DFT results

[r²SCAN] orthorhombic IrSnO4 (space group No. 65): E above hull = 94 meV/atom, cohesion energy = 4.94 eV/atom, DOS at EF = 0.14 per eV per atom, bare linear specific-heat coefficient γb = 1.92 mJ/(mol K²), crystallographic density Dx = 9.04 g/cm³, ΔEf with SOC = -1.330 eV/atom
[r²SCAN] tetragonal Al4RhEu2Ge2 (space group No. 139): E above hull = 0.0 meV/atom, cohesion energy = 4.32 eV/atom, DOS at EF = 0.50 per eV per atom, bare linear specific-heat coefficient γb = 10.62 mJ/(mol K²), crystallographic density Dx = 6.03 g/cm³
[r²SCAN] orthorhombic Ga6ZnRh5 (space group No. 71): E above hull = 83 meV/atom, cohesion energy = 4.39 eV/atom, DOS at EF = 0.25 per eV per atom, bare linear specific-heat coefficient γb = 7.1 mJ/(mol K²), crystallographic density Dx = 9.93 g/cm³
[r²SCAN] tetragonal SnIn4Rh5 (space group No. 123): E above hull = 31 meV/atom, cohesion energy = 4.48 eV/atom, DOS at EF = 0.39 per eV per atom, bare linear specific-heat coefficient γb = 9.2 mJ/(mol K²), crystallographic density Dx = 10.96 g/cm³, ΔEf with SOC = -0.478 eV/atom
[r²SCAN] hexagonal Al3MgY5 (space group No. 193): E above hull = 29 meV/atom, cohesion energy = 4.01 eV/atom, DOS at EF = 0.80 per eV per atom, bare linear specific-heat coefficient γb = 17.01 mJ/(mol K²), crystallographic density Dx = 3.94 g/cm³
[r²SCAN] Ni7Si3 (space group C2/m): E above hull = 32 meV/atom, cohesion energy = 5.12 eV/atom, DOS at EF = 0.52 per eV per atom, bare linear specific-heat coefficient γb = 12.4 mJ/(mol K²), crystallographic density Dx = 7.76 g/cm³
[r²SCAN] monoclinic Cu2Pd2Fe (space group No. 12): E above hull = 53 meV/atom, cohesion energy = 4.22 eV/atom, DOS at EF = 0.42 per eV per atom, bare linear specific-heat coefficient γb = 5.00 mJ/(mol K²), crystallographic density Dx = 10.01 g/cm³
[r²SCAN] tetragonal Al3MgY4 (space group No. 123): E above hull = 17 meV/atom, cohesion energy = 4.00 eV/atom, DOS at EF = 0.47 per eV per atom, bare linear specific-heat coefficient γb = 8.80 mJ/(mol K²), crystallographic density Dx = 3.96 g/cm³
[r²SCAN] cubic GaRuCoNb (space group No. 216): E above hull = 67 meV/atom, cohesion energy = 5.47 eV/atom, DOS at EF = 0.36 per eV per atom, bare linear specific-heat coefficient γb = 3.36 mJ/(mol K²), crystallographic density Dx = 9.56 g/cm³
[r²SCAN] cubic Rh4Nd3Ge13 (space group No. 223): E above hull = 96 meV/atom, DOS at EF = 0.28 per eV per atom, bare linear specific-heat coefficient γb = 13.4 mJ/(mol K²), crystallographic density Dx = 7.96 g/cm³
[r²SCAN] tetragonal Cu3Ni12Mo (space group No. 123): E above hull = 44 meV/atom, cohesion energy = 4.54 eV/atom, DOS at EF = 0.79 per eV per atom, bare linear specific-heat coefficient γb = 29.8 mJ/(mol K²), crystallographic density Dx = 9.41 g/cm³
[r²SCAN] tetragonal PrSi2 (space group No. 141): E above hull = 10 meV/atom, DOS at EF = 0.46 per eV per atom, bare linear specific-heat coefficient γb = 3.24 mJ/(mol K²), crystallographic density Dx = 5.15 g/cm³ [observed: density 5.46 g/cm³ (tetragonal, 298 K)]